Calculated properties

When Co1 O8 Pb1 Tc2 (C2/m) is calculated with r2SCAN+U, the energy above hull is 103 meV/atom, the states at Fermi level is 0.39 per eV per atom, the unenhanced Sommerfeld coefficient is 11.0 mJ/(mol K²), the density is 5.22 g/cm³ and the formation energy with spin-orbit coupling is -1.461 eV/atom.

We ran DFT (r2SCAN) on Am3 Cu1 Ge1 S7 (P63) and found that its energy above hull is 0.0 meV/atom, its cohesive energy is 4.38 eV/atom, its states at Fermi level is 0.42 per eV per atom, its unenhanced Sommerfeld coefficient is 11.9 mJ/(mol K²), its density is 7.02 g/cm³ and its formation energy with spin-orbit coupling is -1.468 eV/atom.

When B1 Se3 V1 (R-3) is calculated with r2SCAN+rVV10, the energy above hull is 67 meV/atom, the cohesive energy is 4.41 eV/atom, the states at Fermi level is 0.47 per eV per atom, the unenhanced Sommerfeld coefficient is 5.60 mJ/(mol K²) and the density is 5.29 g/cm³.

When amorphous Ta0.51Ba0.25Si0.17Zr0.07O2 is calculated with r2SCAN+rVV10 (remark: a learned potential made the glass), the vibrational entropy at 300 K is 2.57 k_B per atom and the zero-point energy is 72.1 meV/atom.

When Ba1 Ge2 Pb1 Rh1 (I4mm) is calculated with PBEsol+DMFT, the electronic heat capacity coefficient γ is 4.310 mJ/(mol K²).

When Cu1 Hf4 Mn1 (P4/mmm) (under uniaxial strain of +1% in the [100] direction, other dimensions fixed) is calculated with PBEsol+DMFT, the electronic heat capacity coefficient γ is 33.516 mJ/(mol K²).

We ran r2SCAN+U on B1 Co1 F5 (C2/c) and found that its vibrational entropy (50 K) is 18.2 J/(mol K), its vibrational entropy (100 K) is 51.1 J/(mol K), its vibrational entropy (200 K) is 109.2 J/(mol K), its vibrational entropy (298 K) is 154.7 J/(mol K), its vibrational entropy (600 K) is 254.1 J/(mol K) and its vibrational entropy (1000 K) is 337.4 J/(mol K).

When Ag1 Al1 Zn4 (F-43m) is calculated with DFT (r2SCAN), the energy above hull is 82 meV/atom, the cohesive energy is 2.00 eV/atom, the states at Fermi level is 0.23 per eV per atom, the unenhanced Sommerfeld coefficient is 3.24 mJ/(mol K²) and the density is 7.26 g/cm³.

We ran r2SCAN+rVV10 on Ag3 Cs1 Gd2 Te5 (Cmcm) and found that its vibrational entropy (50 K) is 114 J/(mol K), its vibrational entropy (100 K) is 255 J/(mol K), its vibrational entropy (200 K) is 430 J/(mol K), its vibrational entropy (298 K) is 537 J/(mol K), its vibrational entropy (600 K) is 727 J/(mol K) and its vibrational entropy (1000 K) is 867 J/(mol K).

When YAu3Zn2 (P63/mmc) is calculated with DFT (r2SCAN), the energy above hull is 10 meV/atom, the cohesive energy is 3.46 eV/atom, the states at Fermi level is 0.32 per eV per atom, the unenhanced Sommerfeld coefficient is 4.50 mJ/(mol K²), the density is 12.12 g/cm³ and the formation energy with spin-orbit coupling is -0.585 eV/atom.

We ran DFT (r2SCAN) on Mg2Cu2In (P4/mbm) and found that its energy above hull is 36 meV/atom, its cohesive energy is 2.82 eV/atom, its states at Fermi level is 0.24 per eV per atom, its unenhanced Sommerfeld coefficient is 2.85 mJ/(mol K²) and its density is 5.62 g/cm³.

When SrIn2P2 (R-3m) is calculated with DFT (PBEsol), the entropy at 298.15 K is 174.45 J/(mol K).

We ran r2SCAN+U, quasi-harmonic to first order, at constant pressure, with the electrons' part, if any on Mg1 O6 Rh2 Ti1 (Pc) and found that its heat capacity at constant pressure at 300 K by r2SCAN+U is 185 J/(mol K).

We ran DFT (r2SCAN) on Al2 Co1 Y1 (Cmcm) and found that its energy above hull is 15 meV/atom, its cohesive energy is 4.50 eV/atom, its states at Fermi level is 0.74 per eV per atom, its unenhanced Sommerfeld coefficient is 6.92 mJ/(mol K²) and its density is 4.75 g/cm³.

We ran DFT (r2SCAN) on In3 Sr2 Zn1 (Cm) and found that its energy above hull is 4 meV/atom, its cohesive energy is 2.58 eV/atom, its states at Fermi level is 0.32 per eV per atom, its unenhanced Sommerfeld coefficient is 4.50 mJ/(mol K²) and its density is 5.76 g/cm³.

When Ge1 Na2 P4 Zn3 (Cm) is calculated with DFT (r2SCAN), the energy above hull is 47 meV/atom, the cohesive energy is 2.80 eV/atom, the states at Fermi level is 0.03 per eV per atom, the unenhanced Sommerfeld coefficient is 0.8 mJ/(mol K²) and the density is 3.71 g/cm³.

We ran DFT (r2SCAN) on O12 Sc1 Y7 (C2/c) and found that its volume at 300 K is 14.67 Å³/atom, its density at 300 K is 4.86 g/cm³, its static bulk modulus is 151 GPa, its bulk modulus at 0 K is 147 GPa, its bulk modulus at 300 K is 146 GPa and its heat capacity at constant pressure at 300 K is 406 J/(mol K).

When O12 Pu3 Tl5 (P-62m) is calculated with DFT (r2SCAN), the energy above hull is 115 meV/atom, the cohesive energy is 4.63 eV/atom, the states at Fermi level is 0.22 per eV per atom, the unenhanced Sommerfeld coefficient is 10.4 mJ/(mol K²), the density is 8.80 g/cm³ and the formation energy with spin-orbit coupling is -1.941 eV/atom.

We ran r2SCAN+rVV10 on Ag2 Sn2 Te3 (P21/c) and found that its energy above hull is 103 meV/atom, its cohesive energy is 3.07 eV/atom, its states at Fermi level is 0.05 per eV per atom, its unenhanced Sommerfeld coefficient is 0.84 mJ/(mol K²), its density is 6.85 g/cm³ and its formation energy with spin-orbit coupling is -0.088 eV/atom.

When In7AlSb8 (F-43m) is calculated with r2SCAN+rVV10, the isochoric heat capacity (50 K) is 176 J/(mol K), the isochoric heat capacity (100 K) is 296 J/(mol K), the isochoric heat capacity (200 K) is 366 J/(mol K), the isochoric heat capacity (298 K) is 384 J/(mol K), the isochoric heat capacity (600 K) is 395 J/(mol K) and the isochoric heat capacity (1000 K) is 398 J/(mol K).

When K2 Ni1 O6 Pt3 (R-3m) is calculated with r2SCAN+U, the energy above hull is 54 meV/atom, the states at Fermi level is 0.18 per eV per atom, the unenhanced Sommerfeld coefficient is 4.9 mJ/(mol K²), the density is 6.88 g/cm³ and the formation energy with spin-orbit coupling is -1.089 eV/atom.

When amorphous Sn0.71Al0.29O1.86 is calculated with r2SCAN+rVV10 (remark: a learned potential made the glass), the vibrational entropy at 300 K is 2.13 k_B per atom and the zero-point energy is 74.6 meV/atom.

We ran DFT (r2SCAN) on Ag5 Ga4 Mg2 (Immm) and found that its energy above hull is 82 meV/atom, its cohesive energy is 2.66 eV/atom, its states at Fermi level is 0.28 per eV per atom, its unenhanced Sommerfeld coefficient is 7.3 mJ/(mol K²) and its density is 7.00 g/cm³.

We ran DFT (r2SCAN) on Cu1 Ru4 Ta3 (Pmmm) and found that its energy above hull is 7 meV/atom, its cohesive energy is 6.97 eV/atom, its states at Fermi level is 0.27 per eV per atom, its unenhanced Sommerfeld coefficient is 5.12 mJ/(mol K²), its density is 13.98 g/cm³ and its formation energy with spin-orbit coupling is -0.362 eV/atom.